{"formula": "ordered GaP0.5As0.5", "sg": "F-43m, no. 216", "xc": "GGA-PBEsol", "lattice constant a [Å]": 11.10, "density [g/cm³]": 4.772, "mean distance to the nearest neighbour [Å]": 2.384}
{"formula": "Al2NiRh", "sg": "P4/mmm, no. 123", "xc": "GGA-PBEsol", "lattice constant a [Å]": 2.929, "lattice constant c [Å]": 5.815, "density [g/cm³]": 7.174, "mean distance to the nearest neighbour [Å]": 2.513}
{"formula": "NiTaSi2", "sg": "Pmn21, no. 31", "xc": "GGA-PBE", "lattice constant a [Å]": 4.083, "lattice constant b [Å]": 5.347, "lattice constant c [Å]": 4.920, "density [g/cm³]": 9.145, "mean distance to the nearest neighbour [Å]": 2.433, "shortest distance between two atoms [Å]": 2.383}
{"formula": "HfSnSSe3", "sg": "P3m1", "xc": "PBE+D3(BJ)", "lattice constant a [Å]": 3.738, "lattice constant c [Å]": 11.98}
{"formula": "zinc-blende BeS", "sg": "F-43m", "case": "+3% uniaxial strain along [111]", "xc": "GGA-PBEsol", "lattice constant a [Å]": 4.871, "density [g/cm³]": 2.363, "mean distance to the nearest neighbour [Å]": 2.099, "shortest distance from S to its first shell of neighbours [Å]": 2.099, "longest distance from S to its first shell of neighbours [Å]": 2.138, "mean transverse strain [%]": -0.461, "experiment": "unstrained BeS (ZnS type, F-43m): density 2.36 g/cm³; unstrained BeS (zincblende, F-43m): a = 4.85 Å (298 K)"}
{"formula": "Ta2AlLaO8", "sg": "C2, no. 5", "case": "biaxially strained by +1% in the (100) plane", "xc": "GGA-PBE", "lattice constant a [Å]": 6.655, "lattice constant b [Å]": 11.93, "lattice constant c [Å]": 5.027, "density [g/cm³]": 6.614, "mean distance to the nearest neighbour [Å]": 1.938, "shortest distance from Ta to its first shell of neighbours [Å]": 1.926}
{"formula": "Pb", "sg": "Fm-3m", "xc": "GGA-PBEsol", "lattice constant a [Å]": 4.926, "density [g/cm³]": 11.51, "mean distance to the nearest neighbour [Å]": 3.483, "experiment": "a = 4.95 Å (polycrystal, 298 K, X-ray powder diffraction), density 11.35 g/cm³ (rolled)"}
{"formula": "AlRu2Ta", "sg": "P4/mmm, no. 123", "xc": "GGA-PBEsol", "lattice constant a [Å]": 3.085, "lattice constant c [Å]": 6.042, "density [g/cm³]": 11.85, "mean distance to the nearest neighbour [Å]": 2.645}
{"formula": "CsCdBr3", "sg": "P63/mmc", "case": "Ag substituting for Cd, 1 in 6", "xc": "GGA-PBEsol", "lattice constant a [Å]": 7.614, "lattice constant c [Å]": 6.760, "mean distance from the doped site to its 6 nearest neighbours [Å]": 2.750, "change in volume per atom [%]": -0.240}
{"formula": "wurtzite CdSe", "sg": "P63mc, no. 186", "case": "biaxially strained by -3% in the (0001) plane", "xc": "GGA-PBEsol", "lattice constant a [Å]": 4.178, "lattice constant c [Å]": 7.226, "density [g/cm³]": 5.819, "mean distance to the nearest neighbour [Å]": 2.608, "shortest distance from Cd to its first shell of neighbours [Å]": 2.608, "longest distance from Cd to its first shell of neighbours [Å]": 2.622, "experiment": "unstrained CdSe (hexagonal, P63mc): density 5.655 g/cm³ (single crystal, 298 K); unstrained CdSe (hexagonal, point group 6mm, P63mc): a = 4.3 Å (single crystal)"}
{"formula": "AlB2-type TiB2", "sg": "P6/mmm, no. 191", "xc": "GGA-PBEsol", "lattice constant a [Å]": 3.018, "lattice constant c [Å]": 3.184, "density [g/cm³]": 4.595, "mean distance to the nearest neighbour [Å]": 1.948, "shortest distance from Ti to its first shell of neighbours [Å]": 2.360, "longest distance from Ti to its first shell of neighbours [Å]": 2.360, "experiment": "a = 3.03, c = 3.23 Å (AlB2 type), density 4.5 g/cm³ (pore-free)"}
{"formula": "2H-SnS2", "xc": "PBE+D3(BJ)", "lattice constant a [Å]": 3.669, "lattice constant c [Å]": 5.791, "density [g/cm³]": 4.497, "mean distance to the nearest neighbour [Å]": 2.583, "shortest distance from S to its first shell of neighbours [Å]": 2.583, "longest distance from S to its first shell of neighbours [Å]": 2.583, "experiment": "a = 3.65, c = 5.89 Å (CdI2 type), density 4.5 g/cm³ (berndtite, synthetic)"}
{"formula": "rock-salt LiBr", "case": "under 15 GPa", "xc": "GGA-PBEsol", "lattice constant a [Å]": 4.929, "density [g/cm³]": 4.818, "mean distance to the nearest neighbour [Å]": 2.464, "shortest distance from Li to its first shell of neighbours [Å]": 2.464, "longest distance from Li to its first shell of neighbours [Å]": 2.464, "change in volume [%]": -24.38, "experiment": "LiBr (NaCl structure, Fm-3m) at ambient pressure: a = 5.49 Å (x-ray diffraction); LiBr (cubic, Fm-3m) at ambient pressure: density 3.46 g/cm³ (298 K)"}
{"formula": "ordered Zr0.25Ti0.75O2", "sg": "C2/m, no. 12", "xc": "GGA-PBE", "lattice constant a [Å]": 9.386, "lattice constant b [Å]": 6.103, "lattice constant c [Å]": 4.717, "density [g/cm³]": 4.460, "mean distance to the nearest neighbour [Å]": 1.977, "β of the conventional cell [°]": 90.54}
{"formula": "Ti", "sg": "P6/mmm", "case": "at 8 GPa", "xc": "GGA-PBEsol", "lattice constant a [Å]": 4.421, "lattice constant c [Å]": 2.748, "density [g/cm³]": 5.125, "mean distance to the nearest neighbour [Å]": 2.618, "shortest distance from Ti to its first shell of neighbours [Å]": 2.553, "longest distance from Ti to its first shell of neighbours [Å]": 2.899, "experiment": "Ti (P63/mmc) at ambient pressure: density 4.5 g/cm³ (298 K); Ti (ω, hP2, P6/mmm) at ambient pressure: a = 4.625, c = 2.813 Å (metastable, decompressed)"}
{"formula": "AlBN2", "sg": "P-4m2, no. 115", "case": "biaxially strained by +4.5% in the (001) plane", "xc": "GGA-PBEsol", "lattice constant a [Å]": 2.922, "lattice constant c [Å]": 3.994, "density [g/cm³]": 3.205, "mean distance to the nearest neighbour [Å]": 1.730, "shortest distance from B to its first shell of neighbours [Å]": 1.686, "longest distance from B to its first shell of neighbours [Å]": 1.686}
{"formula": "GaInNAs", "sg": "Pmm2, no. 25", "case": "biaxially strained by -2% in the (100) plane", "xc": "GGA-PBEsol", "lattice constant a [Å]": 3.629, "lattice constant b [Å]": 3.776, "lattice constant c [Å]": 5.344, "density [g/cm³]": 6.201, "mean distance to the nearest neighbour [Å]": 2.171, "shortest distance from N to its first shell of neighbours [Å]": 2.055}
{"formula": "AlNb2C MAX phase", "xc": "GGA-PBEsol", "lattice constant a [Å]": 3.091, "lattice constant c [Å]": 13.84, "density [g/cm³]": 6.518, "mean distance to the nearest neighbour [Å]": 2.340, "experiment": "a = 3.1, c = 13.8 Å (MAX phase), density 6.5 g/cm³"}
{"formula": "rorisite (CaFCl)", "sg": "P4/nmm", "case": "at 6 GPa", "xc": "GGA-PBEsol", "lattice constant a [Å]": 3.754, "lattice constant c [Å]": 6.531, "density [g/cm³]": 3.411, "mean distance to the nearest neighbour [Å]": 2.477, "shortest distance from Ca to its first shell of neighbours [Å]": 2.290, "longest distance from Ca to its first shell of neighbours [Å]": 2.290, "experiment": "CaFCl (rorisite, P4/nmm) at ambient pressure: a = 3.89, c = 6.81 Å"}
{"formula": "Al3PAs2", "sg": "P3m1, no. 156", "xc": "GGA-PBEsol", "lattice constant a [Å]": 3.967, "lattice constant c [Å]": 9.717, "density [g/cm³]": 3.281, "mean distance to the nearest neighbour [Å]": 2.413}
{"formula": "alpha-AlLiO2", "xc": "GGA-PBEsol", "lattice constant a [Å]": 2.805, "lattice constant c [Å]": 14.20, "density [g/cm³]": 3.393, "mean distance to the nearest neighbour [Å]": 1.963, "shortest distance from O to its first shell of neighbours [Å]": 1.917, "longest distance from O to its first shell of neighbours [Å]": 2.103, "experiment": "a = 2.799, c = 14.18 Å (α), density 3.41 g/cm³ (α)"}
{"formula": "Ga8In2As5Sb5", "sg": "P1, no. 1", "case": "Al incorporated on the Ga sublattice (site 1 of 8), 1 out of 16", "xc": "GGA-PBEsol", "lattice constant a [Å]": 4.225, "lattice constant b [Å]": 7.343, "lattice constant c [Å]": 17.40, "mean distance from the doped site to its 4 nearest neighbours [Å]": 2.603, "change in volume per atom [%]": 0.116}
{"formula": "Ga3Pt2", "sg": "P-3m1, no. 164", "case": "Au incorporated on the Pt sublattice, 1 out of 12", "xc": "GGA-PBEsol", "lattice constant a [Å]": 4.250, "lattice constant c [Å]": 5.244, "mean distance from the doped site to its 11 nearest neighbours [Å]": 2.780, "change in volume per atom [%]": 0.860}
{"formula": "ordered CdSe0.25Te0.75", "sg": "Cm, no. 8", "case": "biaxially strained by -2.4% in the (100) plane", "xc": "r²SCAN", "lattice constant a [Å]": 17.07, "lattice constant b [Å]": 4.456, "lattice constant c [Å]": 7.699, "density [g/cm³]": 5.793, "mean distance to the nearest neighbour [Å]": 2.730, "shortest distance from Te to its first shell of neighbours [Å]": 2.782}
{"formula": "rutile MgF2", "xc": "GGA-PBEsol", "lattice constant a [Å]": 4.626, "lattice constant c [Å]": 3.055, "density [g/cm³]": 3.165, "mean distance to the nearest neighbour [Å]": 1.984, "mean distance from Mg to its 6 nearest neighbours [Å]": 1.993, "experiment": "a = 4.64, c = 3.06 Å (rutile), density 3.177 g/cm³ (sellaite, rutile type, 291 K, X-ray diffraction)"}